First-principles data

PBE run on WSe₂ [No. 160] finished: total magnetic moment per formula unit = 0.00 μB
HSE06 run on Re₂SSeTe₂ [No. 160] (remark: another spin order may be lower) finished: magnetic moment = 1.95 μB per formula unit
r²SCAN run on Ni₃Cu₄Zn [No. 12] (remark: the magnetic order is undecided) finished: total spin moment = 0.00 μB/formula unit
PBEsol run on NdNiGe [No. 62] (remark: 4f moments left out) finished: net magnetisation per formula unit = 0.00 μ_B
PBE run on AgNiF₄ [No. 2] finished: magnetic moment = 0.53 μB/formula unit
r2SCAN+rVV10 run on PtSe₂ [No. 166] finished: net magnetic moment = 0.00 μB/formula unit
HSE06 run on Heusler TiCo₂Si finished: total magnetic moment = 2.0 μB per formula unit
r²SCAN run on Ba₅Rh₆O₁₈ [No. 204] (remark: the magnetic order is undecided) finished: total magnetic moment per formula unit = 0.00 μB
r2SCAN+rVV10 run on PdNi5 [P-3m1] (remark: another spin order may be lower) finished: net moment per formula unit = 4.07 μB
r²SCAN run on STAS (Sr₃Al₃TaSi₂O₁₄) finished: net magnetic moment = 0.00 μB per formula unit
r2SCAN+rVV10 run on RbLa₂O₂ [No. 139] (remark: the magnetic order is undecided) finished: total spin moment = 1.0 μB/formula unit
r2SCAN+rVV10 run on CrNb₄S₈ [No. 194] finished: net magnetic moment = 0.00 μB per formula unit
r²SCAN run on Ca₄Ni₂RhC₅ [No. 12] finished: total spin moment per formula unit = 0.00 μB
r2SCAN+U run on LiNi₁₆IrO₁₈ [No. 149] finished: total magnetic moment = 4.00 μB per formula unit
LDA (VWN) run on MnZn₃ [No. 221] (remark: not the ground state) finished: total spin moment = 2.13 μB/formula unit
r²SCAN run on pyrite IrSe₂ finished: magnetic moment = 0.00 μB/formula unit